- monoclinic Fe₄VSe₅ (P2₁/c): r²SCAN+rVV10 (remark: the magnetic order is undecided) net moment per formula unit 0.00 μB
- CoCu2Al3 (P4/mmm): PBE magnetic moment 0.49 μB per formula unit
- ZrVP (Pnma): r2SCAN net magnetic moment 0.00 μB per formula unit
- monoclinic niobium oxide arsenate (C2/c): r²SCAN+rVV10 net magnetic moment 0.00 μB per formula unit